First-principles data

When NaPd in Fd-3m is calculated with MACE-MPA-0 (machine-learned potential), the unit cell volume (16 atoms) is 299.9 Å³. We ran r²SCAN on Cu2HgGeSe3Te in Ama2 and found that its unit cell volume (32 atoms) is 787.7 Å³. We ran r²SCAN+U on RuVF$_8$ in P-1 and found that its unit cell volume is 128.2 Å³, its number of atoms in the cell is 10 and its volume per atom is 12.82 Å³. We ran HSE06 on Ba2CuTeO6 in I4/mmm and found that its unit cell volume (Z = 2) is 271.8 Å³. When cubic perovskite BaNbO$_3$ is calculated with MACE-MPA-0 (machine-learned potential), the unit cell volume (5 atoms) is 71.52 Å³. When Hf2Mn3Ge in P63/mmc is calculated with r²SCAN, the unit cell volume (12 atoms) is 193.1 Å³ and the volume per atom is 16.09 Å³. When MgPt$_2$Al in I4/mmm is calculated with HISS+SOC, the unit cell volume is 116.5 Å³ and the number of formula units Z is 2. We ran r²SCAN on Pt$_2$Al in Pnma and found that its unit cell volume (12 atoms) is 175.1 Å³.